DFT results

tetragonal GaCuPd$_2$ in No. 123, +0.8% (001) biaxial strain by HSE06 hybrid DFT => calculated E$_{gap}$ 0.00 eV
rhombohedral ZrSeHBr in No. 160 by rev-vdW-DF2 => calculated E$_{gap}$ 1.66 eV